DFT results

PBEsol, harmonic predicts that chalcopyrite silver aluminium telluride (AgAlTe2) has a ratio of the lowest phonon gap's upper edge to its lower by PBEsol (1 if there is no gap) of 1.89, a zero-point energy by PBEsol of 26.7 meV per atom, a vibrational entropy at 298 K by PBEsol of 166.0 J/(mol K) and a harmonic heat capacity at 298 K by PBEsol of 94.4 J/(mol K).